Calculated properties

## MgCu15Zn4 [P4/mmm]
r2SCAN meta-GGA results
calculated band gap: 0.00 eV

## CaLa3Co2O8 [Cm]
r2SCAN+U results
formation energy: -2.90 eV per atom

## BaHTe [R3m, no. 160]
r2SCAN meta-GGA results
r2SCAN gap without the coupling: 2.45 eV

## SnSiO4 [Cmmm]
vdW-DF-cx results
volume: 10.2 Å³ per atom

## SrMg2PtGa [I4mm]
r2SCAN meta-GGA results
width of hyperbolic range: 0.00 eV
mean interband ε2 from 800 to 2500 nm: 30

## Mg₄Rh₇As₆ [Im3̄m, no. 229]
r2SCAN meta-GGA results
resistivity rise at 300 K: 0.36 % per K
resistivity at 77 K: 9.2 μΩ cm
resistivity of 8nm wire along best of three axes at 300 K: 87 μΩ cm
current weighted mean free path at 300 K: 4.9 nm
Drude lifetime at 300 K: 12 fs
electronic thermal conductivity by Wiedemann Franz at 300 K: 12 W/(m K)

## MgNi4O8 [R-3m], at 300 K
r2SCAN+U results
lattice thermal conductivity within one 100 nm grain (a): 20 W/(m K)
lattice thermal conductivity within one 100 nm grain (b): 20 W/(m K)
lattice thermal conductivity within one 100 nm grain (c): 7.0 W/(m K)

## Mg4B6O12S [I-43m], electrons
HSE06 + SOC results
Seebeck coefficient at 300 K (doping 1e+18 per cm³): -406 μV/K
Seebeck coefficient at 300 K (doping 1e+19 per cm³): -215 μV/K
Seebeck coefficient at 300 K (doping 1e+20 per cm³): -70 μV/K

## Nb₂CrCo₃ [R3̄m, no. 166]
r2SCAN meta-GGA results
electrons per atom (filled shells, Nb 4d): 4.3
band centre from the Fermi level (filled shells, Nb 4d): -2.42 eV
electrons per atom (filled shells, Cr 3d): 5.2
band centre from the Fermi level (filled shells, Cr 3d): -2.13 eV
electrons per atom (filled shells, Co 3d): 7.7
band centre from the Fermi level (filled shells, Co 3d): -2.56 eV

## orthorhombic BaF2 [Pnma], Y on Ba's site
r2SCAN with HSE06 band edges results
unpaired electrons (charge +1): 0.00
unpaired electrons (charge 0): 1
unpaired electrons (charge -1): 0.00

## SrYAgSe₃(001) slab [Cmcm, no. 63], outermost layer a half-occupied layer of SrAgSe, subsurface Se
r2SCAN+rVV10 results
outer atoms move out from slab middle (Sr): -0.65 Å
outer atoms move out from slab middle (Se): 0.15 Å
outer atoms move out from slab middle (Ag): -0.12 Å

## Ni₇Au₂ [P3̄1m, no. 162]
r2SCAN meta-GGA results
electrons per atom (filled shells, Ni 3d): 8.8
band centre from the Fermi level (filled shells, Ni 3d): -2.06 eV
electrons per atom (filled shells, Au 5d): 9.7
band centre from the Fermi level (filled shells, Au 5d): -5.33 eV